Calculated properties

We ran r2SCAN+rVV10 on BiPd5RbS2 in P4/mmm and found that its crystallographic density D_x is 8.46 g/cc, its E_coh per atom is 4.04 eV per atom and its electronic density of states at the Fermi level N(E_F) is 0.387 per eV per atom.

We ran optB86b-vdW on CHPO in P3m1 and found that its crystallographic density D_x is 2.76 g/cc and its energy above the convex hull of competing phases is 158 meV atom⁻¹.

We ran r2SCAN+rVV10 on AgRbTe3Ti in P21/m and found that its mean atomic volume is 30.2 Å³ per atom.

We ran r2SCAN+rVV10 on PtSe4Zr in R-3m and found that its enthalpy of formation is -0.99 eV per atom.

When BMoNi in Pnma is calculated with a learned potential, at 300 K with vibrations, on a structure that the potential relaxed and DFT didn't, the volume at 300 K from a machine-learned potential including vibrational effects is 10.27 Å³ per atom.

We ran PBE on MoN4Si2 in P63/mmc and found that its calculated E_g (direct) is 2.04 eV.

When C in Fd-3m (under uniaxial strain of +1.6% in the [001] direction, other dimensions fixed) is calculated with PBE0, the calculated E_g (direct) is 7.555 eV. When unstrained C (diamond, Fd-3m) is measured, the smallest direct gap is 7.3 eV.

When a 4H-SiC crystal grown at 2200 °C (anion share 0.8) with Al incorporated at 10^20.1 cm⁻³ is calculated with VASP (PBEsol), the log10 of the free hole concentration p in cm⁻³ is 19.57, the log10 of the number of compensating elementary charges per cm³ is 16.21 and the μ − μ_sat is -0.583 eV.

We ran PBE on BaLiP in P63/mmc and found that its crystallographic density D_x is 3.78 g/cc and its E_coh per atom is 3.28 eV per atom.

When Cl3Zr in Cmcm is calculated with r2SCAN+rVV10, the enthalpy of formation is -2.07 eV per atom. Experimentally, Cl3Zr (phase not stated) has a formation enthalpy of -171 kcal/mol (298 K).

We ran r2SCAN+rVV10 on PdNb2S5 in C2/m and found that its mean atomic volume is 18.8 Å³ per atom.

When Br4CoCu in P-42c is calculated with r2SCAN+rVV10, the crystallographic density D_x is 4.44 g/cc, the energy above the convex hull of competing phases is 83 meV atom⁻¹ and the E_coh per atom is 2.93 eV per atom.